At the GGA-PBEsol level, AlAsIn3N3 in Cm shows a volume of the unit cell (16 atoms) of 264.2 Å³.
At the PBE+U level, Cr2HfO9Sr3 in C2/m shows a volume of the unit cell (Z = 4) of 745.2 Å³.
At the PBEsol+D3 level, 2H beta-gallium(II) selenide shows a volume of the unit cell of 190.3 Å³ and a number of atoms in the cell of 8.
At the r²SCAN level, B2 CoFe shows a volume of the unit cell (2 atoms) of 22.86 Å³ and a volume per atom of 11.43 Å³.
According to GGA-PBEsol, Ti2CN in R-3m has a volume of the unit cell (hexagonal axes, Z = 3) of 115.2 Å³ and a volume per atom of 9.599 Å³.
According to r²SCAN, Fe5Pd7 in P4/mmm has a volume of the unit cell of 167.2 Å³ and a number of formula units Z of 1.
According to r²SCAN, Ni2GaSi in Fm-3m has a volume of the unit cell (16 atoms) of 181.9 Å³.
According to PET-MAD-S 1.6 (machine-learned potential), As2PtSrZn in I-4m2 has a volume of the unit cell (Z = 2) of 207.8 Å³ and a volume per atom of 20.78 Å³.